Computed values

According to r²SCAN, BaGeP2 in I-42d has a unit-cell volume (16 atoms) of 415.1 Å³.
At the PBEsol level, NiGe2 in C2/m shows a unit cell volume of 177.6 Å³ and a number of atoms in the cell of 12.
According to r²SCAN, LuThMn18Co20 in I4/m has a unit cell volume (Z = 2) of 977.6 Å³.
According to PBE+D3(BJ), PtS2 in P-3m1 has a unit cell volume (Z = 1) of 51.79 Å³ and a volume per atom of 17.26 Å³.
At the r²SCAN+SOC level, W7Ru in C2/m shows a volume of the conventional unit cell (Z = 2) of 250.7 Å³.
At the r²SCAN level, NdPS in Pnma shows a unit cell volume (24 atoms) of 529.9 Å³ and a volume per atom of 22.08 Å³.
At the PBE level, delta-WN in P-6m2 shows a conventional cell volume (Z = 1) of 20.63 Å³.
According to r²SCAN, KRhSeS in R3m has a cell volume (hexagonal axes) of 259.3 Å³ and a number of atoms in the cell of 12.
At the r²SCAN+rVV10 level, calcite-type AlBO3 shows a unit-cell volume (hexagonal axes) of 236.1 Å³, a number of atoms in the cell of 30 and a volume per atom of 7.870 Å³.
At the r²SCAN level, Cu3Hg(OH)6Cl2 in R-3m shows a unit-cell volume (hexagonal axes, 54 atoms) of 618.8 Å³.
At the PET-MAD-S 1.6 (machine-learned potential) level, Al2PN in Cm shows a cell volume of 352.7 Å³ and a number of atoms in the cell of 24.
At the rSCAN level, LiNa2BN2 in I4/mmm shows a cell volume V (Z = 2) of 160.2 Å³ and a volume per atom of 13.35 Å³.
At the WC level, In4AsPBi2 in I-4 shows a volume of the conventional unit cell of 517.7 Å³, a number of atoms in the cell of 16 and a volume per atom of 32.35 Å³.
At the AM05 level, Sc3SiC in Pm-3m shows a volume of the conventional unit cell of 84.24 Å³ and a number of formula units Z of 1.
According to MACE-MPA-0 (machine-learned potential), MgZnCd5O7 in Cm has a volume of the unit cell (28 atoms) of 433.9 Å³.
According to PBE, AgIn in C2/m has a cell volume of 87.23 Å³ and a number of atoms in the cell of 4.
According to r²SCAN, MoO2 in Pbcn has a unit cell volume of 129.4 Å³, a number of formula units Z of 4 and a volume per atom of 10.78 Å³.
At the r²SCAN level, NiCuAu4 in C2/m shows a unit cell volume (12 atoms) of 187.6 Å³.
According to HISS, Al5N2AsSb2 in R3m (remark: doubtful: it relaxed to a cell whose proportions differ from the given one's by over 8%) has a unit cell volume (hexagonal axes) of 578.2 Å³, a number of atoms in the cell of 30 and a volume per atom of 19.27 Å³.
According to PBE, Si2GeSb4 in P2_1/m has a conventional cell volume (Z = 2) of 462.3 Å³ and a volume per atom of 33.02 Å³.
According to r²SCAN+rVV10, SrRhSn2 in Cmcm has a volume of the conventional unit cell of 384.3 Å³ and a number of atoms in the cell of 16.
At the r²SCAN+rVV10 level, InGeS3 in R-3 shows a volume of the unit cell (hexagonal axes, 30 atoms) of 668.7 Å³ and a volume per atom of 22.29 Å³.
At the r²SCAN level, L12 Mn3Ir shows a conventional cell volume (4 atoms) of 55.60 Å³.
According to r²SCAN, Zr5Fe4Pd in P4/mmm has a conventional cell volume (10 atoms) of 170.6 Å³.
According to r²SCAN+D3, K2Mo2O7 in P-1 has a unit cell volume of 342.5 Å³ and a number of formula units Z of 2.
According to HISS+SOC, GaAlB2Sb4 in Amm2 has a unit cell volume of 365.4 Å³ and a number of formula units Z of 2.
At the PBEsol level, LaNiPtSn2 in P4/nmm shows a cell volume of 207.8 Å³, a number of atoms in the cell of 10 and a volume per atom of 20.78 Å³.
At the PET-MAD-S 1.6 (machine-learned potential) level, BaAsF in Cmcm shows a volume of the unit cell of 286.9 Å³, a number of atoms in the cell of 12 and a volume per atom of 23.91 Å³.
According to rev-vdW-DF2, Sn3Nb3C4Ge2 in P3m1 has a unit cell volume (Z = 1) of 219.0 Å³.
According to SevenNet-0 (machine-learned potential), MnSe in R-3m has a conventional cell volume (hexagonal axes) of 120.2 Å³ and a number of atoms in the cell of 6.
At the PET-OMat-S (machine-learned potential) level, ZrFeH2 in Cmmm shows a volume of the conventional unit cell (Z = 4) of 143.5 Å³.
According to r²SCAN+rVV10, MoO2F in Cmcm has a unit cell volume of 201.0 Å³ and a number of atoms in the cell of 16.